Calculated properties

Compound  Symmetry  Method  Remark  Result
Ag3Hg2GaO2 (silver mercury gallium oxide)  P-3m1  r2SCAN meta-GGA  -  M_tot 0.00 μB per formula unit
Cs4IrS2O2  P-1  HSEsol  another spin order may be lower  magnetic moment per formula unit 1.00 μB
CdCuO2 (cadmium copper oxide)  P3m1  DFT (PBEsol)  -  M_tot 0.30 μB per formula unit
Co2GaBiO6 (cobalt gallium bismuth oxide)  R3  r2SCAN meta-GGA  not the ground state  magnetic moment 3.64 μB/formula unit